DFT results

When PbY2ZrO6 in R3 is calculated with AFQMC on cohesion (with the RPA's size correction), the AFQMC atomization energy per atom is 6.74 eV/atom and the relative correlation contribution to the cohesive energy is 34 %.

When Mg2Sn2As3P in C2, #5 is calculated with AFQMC on cohesion (with the RPA's size correction), the AFQMC atomization energy per atom is 3.195 eV/atom and the relative correlation contribution to the cohesive energy is 48 %.

We ran AFQMC on cohesion (with the RPA's size correction) on thortveitite-type In2Si2O7 and found that its AFQMC atomization energy per atom is 5.63 eV/atom and its relative correlation contribution to the cohesive energy is 34 %.